* BaSiF6 (Fm-3m, #225): GGA-PBEsol unit cell volume 620.6 Å³, number of atoms in the cell 32
* TiTaSi4 (F222): GGA-PBE unit cell volume (24 atoms) 347.2 Å³, volume per atom 14.47 Å³
* NaZnGe (P21/c, #14): r²SCAN unit cell volume 245.3 Å³, number of formula units Z 4
* SrIn5 (P6/mmm, #191): mBEEF unit cell volume (6 atoms) 165.9 Å³
* Zn3Sb2 (P42/nmc, #137): GGA-PBEsol unit cell volume (40 atoms) 964.4 Å³, volume per atom 24.11 Å³
* tetragonal perovskite KNbO3: MACE-MPA-0 (machine-learned potential) unit cell volume 68.68 Å³, number of atoms in the cell 5
* Ti16Fe15Sb (Fm-3m): r²SCAN unit cell volume (Z = 4) 1789 Å³
* Na4Au2CS (Amm2, #38): PBE+D3(BJ) unit cell volume 302.3 Å³, number of formula units Z 2
* Ba4N4ClF (C2, #5): r²SCAN unit cell volume 443.1 Å³, number of atoms in the cell 20
* LaScO3 (P3m1, #156): GGA-PBE unit cell volume 70.68 Å³, number of atoms in the cell 5, volume per atom 14.14 Å³
* ZrIrAl (P63/mmc, #194): GGA-PBEsol unit cell volume 102.2 Å³, number of atoms in the cell 6
* YV2Sn2 (I4/mmm): DFT-LDA unit cell volume 196.1 Å³, number of atoms in the cell 10